| compound | symmetry | functional | result |
|---|---|---|---|
| trigonal SnCr2Tl2S6 | P-31m | r²SCAN | electron density of states mass 0.78 m_e; effective density of conduction states at 300 K 1.7e+19 per cm³; distance to the next conduction band of its spin 0.35 eV; hole mass 0.53 m_e; hole density of states mass 1.1 m_e; effective density of valence states at 300 K 3e+19 per cm³ |
| monoclinic OsNa4N3 | Cc | r²SCAN | electron density of states mass 15 m_e; effective density of conduction states at 300 K 1.5e+21 per cm³; distance to the next conduction band of its spin 0.15 eV; hole mass 13 m_e; hole density of states mass 10 m_e; effective density of valence states at 300 K 8e+20 per cm³ |
| SrHoInBr6 | P-31c | r²SCAN+rVV10 | electron density of states mass 2.5 m_e; effective density of conduction states at 300 K 1e+20 per cm³; distance to the next conduction band 0.07 eV; hole mass 0.76 m_e; hole density of states mass 0.73 m_e; effective density of valence states at 300 K 1.6e+19 per cm³ |
| orthorhombic ordered Ba1.5Ca0.5Ge | Ibam | r²SCAN | electron density of states mass 0.25 m_e; effective density of conduction states at 300 K 3.2e+18 per cm³; distance to the next conduction band 0.41 eV; hole mass 0.47 m_e; hole density of states mass 0.52 m_e; effective density of valence states at 300 K 9.3e+18 per cm³ |
| orthorhombic AgTl2LiSe2 | Ibam | r²SCAN+rVV10 | electron density of states mass 0.44 m_e; effective density of conduction states at 300 K 7.4e+18 per cm³; distance to the next conduction band 1.08 eV; hole mass 0.67 m_e; hole density of states mass 2.3 m_e; effective density of valence states at 300 K 8.7e+19 per cm³ |
| monoclinic Bi2SmTl3S6 | C2/m | r²SCAN+rVV10 | electron density of states mass 0.29 m_e; effective density of conduction states at 300 K 4e+18 per cm³; distance to the next conduction band 0.93 eV; hole mass 0.92 m_e; hole density of states mass 0.95 m_e; effective density of valence states at 300 K 2.3e+19 per cm³ |
| NaEuBO3 | C2/m | r²SCAN | electron density of states mass 0.40 m_e; effective density of conduction states at 300 K 6.4e+18 per cm³; distance to the next conduction band of its spin 1.61 eV; distance to the conduction bottom of the other spin 0.40 eV; hole mass 18 m_e; hole density of states mass 14 m_e |
| monoclinic C6H10N4 | P21/c | r²SCAN+rVV10 | electron density of states mass 6.2 m_e; effective density of conduction states at 300 K 3.9e+20 per cm³; distance to the next conduction band 0.00 eV; hole mass 2.3 m_e; hole density of states mass 2.9 m_e; effective density of valence states at 300 K 1.3e+20 per cm³ |